First-principles data

## a-Nb-Zr-Y-Sc-O (cation ratio Nb:Zr:Y:Sc = 34:30:20:16)
r2SCAN+rVV10 results
remark: a learned potential made the glass
vibrational entropy at 300 K: 2.31 k_B per atom
zero-point energy (ZPE): 68.7 meV per atom

## Ca2Mn12As7 (P-6)
r2SCAN results
energy above hull (E$_{hull}$): 72 meV per atom
cohesive energy of the solid: 3.52 eV per atom
N(E$_{F}$): 0.42 per eV per atom
Sommerfeld constant without mass enhancement: 20.8 mJ/(mol K²)
density: 5.97 g/cm3

## B2 VRu
r2SCAN results
C$_{V}$ at 50 K: 13.2 J/(mol K)
C$_{V}$ at 100 K: 31.0 J/(mol K)
C$_{V}$ at 200 K: 43.6 J/(mol K)
C$_{V}$ at 298 K: 46.8 J/(mol K)
C$_{V}$ at 600 K: 49.2 J/(mol K)
C$_{V}$ at 1000 K: 49.6 J/(mol K)

## AgGa$_{5}$Se$_{8}$ (No. 5)
r2SCAN results
C$_{V}$ at 50 K: 125 J/(mol K)
C$_{V}$ at 100 K: 234 J/(mol K)
C$_{V}$ at 200 K: 309 J/(mol K)
C$_{V}$ at 298 K: 330 J/(mol K)
C$_{V}$ at 600 K: 344 J/(mol K)
C$_{V}$ at 1000 K: 347 J/(mol K)

## Ba$_{2}$Mg$_{15}$Zn$_{2}$ (No. 166)
r2SCAN results
energy above hull (E$_{hull}$): 60 meV per atom
cohesive energy of the solid: 1.76 eV per atom
N(E$_{F}$): 0.48 per eV per atom
Sommerfeld constant without mass enhancement: 21.5 mJ/(mol K²)
density: 2.64 g/cm3

## Ag9Ge2O8I (C2/m)
r2SCAN results
energy above hull (E$_{hull}$): 11 meV per atom
cohesive energy of the solid: 3.54 eV per atom
N(E$_{F}$): 0.04 per eV per atom
Sommerfeld constant without mass enhancement: 2.0 mJ/(mol K²)
density: 6.86 g/cm3
spin-orbit-corrected formation energy per atom: -0.663 eV per atom

## Mg$_{30}$MnFeO$_{32}$ (No. 47)
r2SCAN+U results
C$_{V}$ at 50 K: 32 J/(mol K)
C$_{V}$ at 100 K: 275 J/(mol K)
C$_{V}$ at 200 K: 870 J/(mol K)
C$_{V}$ at 298 K: 1184 J/(mol K)
C$_{V}$ at 600 K: 1478 J/(mol K)
C$_{V}$ at 1000 K: 1549 J/(mol K)

## Ba$_{13}$Bi$_{11}$O$_{36}$ (No. 2)
r2SCAN results
energy above hull (E$_{hull}$): 2 meV per atom
cohesive energy of the solid: 4.60 eV per atom
N(E$_{F}$): 0.13 per eV per atom
Sommerfeld constant without mass enhancement: 18.6 mJ/(mol K²)
density: 7.71 g/cm3
spin-orbit-corrected formation energy per atom: -1.944 eV per atom

## CsNp$_{2}$F$_{8}$ (No. 12)
r2SCAN+U results
energy above hull (E$_{hull}$): 12 meV per atom
N(E$_{F}$): 0.77 per eV per atom
Sommerfeld constant without mass enhancement: 19.9 mJ/(mol K²)
density: 6.89 g/cm3
total DOS at the Fermi energy calculated with SOC: 0.83 per eV per atom

## Fe$_{5}$O$_{8}$ (No. 96), element: Fe
r2SCAN+U, harmonic, at constant volume results
harmonic isochoric heat capacity at 298 K from r2SCAN with a Hubbard U correction: 248 J/(mol K)

## scandium borate (ScBO3) (No. 167)
a learned potential, quasi-harmonic to first order, at constant pressure, without any electrons' part, on a structure that the potential relaxed and DFT didn't results
heat capacity at constant pressure at 300 K by a learned potential: 77.5 J/(mol K)

## CrWN2 (Pmm2)
r2SCAN results
lowest zone-centre optic mode frequency (negative when imaginary): 146.8 1/cm
directionally averaged linear coefficient of thermal expansion (CTE) at 300 K: 7.816 ×10⁻⁶ K⁻¹
mode-averaged Grüneisen parameter at T = 300 K: 2.488
heat capacity C$_{p}$ at 300 K: 79.40 J/(mol K)
entropy S at T = 298.15 K: 73.84 J/(mol K)

## MoCu3S4 (P-43m), on the lattice of MoCu3Se4
PBEsol+DMFT results
Sommerfeld coefficient γ: 42.928 mJ/(mol K²)

## RuIr$_{3}$ (No. 221), (111) facet, 4.4 Å thick film
PBEsol+DMFT results
Sommerfeld coefficient γ: 15.144 mJ/(mol K²)

## Ba$_{5}$Bi$_{2}$O$_{10}$ (No. 9)
r2SCAN results
C$_{V}$ at 50 K: 117 J/(mol K)
C$_{V}$ at 100 K: 216 J/(mol K)
C$_{V}$ at 200 K: 320 J/(mol K)
C$_{V}$ at 298 K: 366 J/(mol K)
C$_{V}$ at 600 K: 406 J/(mol K)
C$_{V}$ at 1000 K: 418 J/(mol K)

## Ti$_{2}$Ir$_{2}$Co$_{2}$ZnGa (No. 115)
PBEsol+DMFT results
Sommerfeld coefficient γ: 29.368 mJ/(mol K²)

## amorphous Si oxynitride with 66% N
r2SCAN+rVV10 results
remark: a learned potential made the glass
vibrational entropy at 300 K: 1.27 k_B per atom
zero-point energy (ZPE): 110 meV per atom

## α-lithium antimonide (Li3Sb)
r2SCAN results
C$_{V}$ at 50 K: 21.2 J/(mol K)
C$_{V}$ at 100 K: 47.2 J/(mol K)
C$_{V}$ at 200 K: 76.8 J/(mol K)
C$_{V}$ at 298 K: 88.0 J/(mol K)
C$_{V}$ at 600 K: 96.4 J/(mol K)
C$_{V}$ at 1000 K: 98.4 J/(mol K)

## amorphous Zr/Hf-doped In$_{2}$O$_{3}$ (12 cation % Zr and 8 cation % Hf)
r2SCAN+rVV10 results
remark: a learned potential made the glass
vibrational entropy at 300 K: 2.65 k_B per atom
zero-point energy (ZPE): 61.1 meV per atom

## K$_{2}$PtC$_{2}$ (No. 164)
r2SCAN results
C$_{V}$ at 50 K: 41.5 J/(mol K)
C$_{V}$ at 100 K: 69.0 J/(mol K)
C$_{V}$ at 200 K: 92.5 J/(mol K)
C$_{V}$ at 298 K: 103.0 J/(mol K)
C$_{V}$ at 600 K: 114.5 J/(mol K)
C$_{V}$ at 1000 K: 119.5 J/(mol K)

## WMo$_{2}$ (No. 2)
r2SCAN results
energy above hull (E$_{hull}$): 5 meV per atom
cohesive energy of the solid: 6.41 eV per atom
N(E$_{F}$): 0.48 per eV per atom
Sommerfeld constant without mass enhancement: 3.39 mJ/(mol K²)
density: 13.22 g/cm3
spin-orbit-corrected formation energy per atom: 0.007 eV per atom

## Pd$_{2}$BiAs (No. 166)
r2SCAN results
energy above hull (E$_{hull}$): 124 meV per atom
cohesive energy of the solid: 3.54 eV per atom
N(E$_{F}$): 0.42 per eV per atom
Sommerfeld constant without mass enhancement: 4.00 mJ/(mol K²)
density: 10.38 g/cm3
spin-orbit-corrected formation energy per atom: -0.176 eV per atom

## TaRh$_{2}$ (No. 63), (001) facet, 9.7 Å thick film
PBEsol+DMFT results
Sommerfeld coefficient γ: 5.112 mJ/(mol K²)

## CaCo$_{2}$Si$_{2}$ (No. 139)
PBEsol+DMFT results
Sommerfeld coefficient γ: 5.650 mJ/(mol K²)